First-principles data

formula & symmetry & functional & result \\
\hline
LiTlMoF$_{6}$ & P312 & r2SCAN+rVV10 & volume of the unit cell 144.4 Å³; number of atoms in the cell 9 \\
NaAgSe & F-43m & DFT-r2SCAN & unit cell volume (12 atoms) 274.4 Å³; volume per atom 22.87 Å³ \\
In & Fm-3m & DFT (LDA) & unit cell volume (4 atoms) 98.32 Å³ \\
Nb$_{2}$S & P4/nmm & DFT-r2SCAN & cell volume 106.0 Å³; number of formula units Z 2 \\
Na$_{2}$ZnO$_{2}$ & Ibam & MACE-MPA-0 (machine-learned potential) & volume of the unit cell (Z = 4) 277.6 Å³ \\
perite (PbBiO$_{2}$Cl) & - & revPBE & cell volume (Z = 4) 430.0 Å³ \\
Sc$_{3}$NiPt$_{2}$ & P$\bar{3}$m1 & PET-OMAD-S (machine-learned potential) & cell volume V (6 atoms) 100.2 Å³; volume per atom 16.70 Å³ \\
A15 Ti3Ir & Pm-3n & DFT (LDA) & unit cell volume 118.7 Å³; number of formula units Z 2 \\
Heusler VMn$_{2}$Al & - & SevenNet-0 (machine-learned potential) & unit-cell volume (Z = 4) 197.1 Å³; volume per atom 12.32 Å³ \\
C$_{26}$H$_{26}$Cl$_{4}$P$_{2}$W & P$\bar{1}$ & r2SCAN+rVV10 & unit cell volume (Z = 1) 639.0 Å³; volume per atom 10.83 Å³ \\
pyrite-type LiO$_{2}$ & - & r2SCAN-L & unit-cell volume (12 atoms) 108.3 Å³ \\
ZrMoN$_{2}$ & P$\bar{6}$m2 & DFT-PBEsol & cell volume 42.86 Å³; number of atoms in the cell 4; volume per atom 10.72 Å³ \\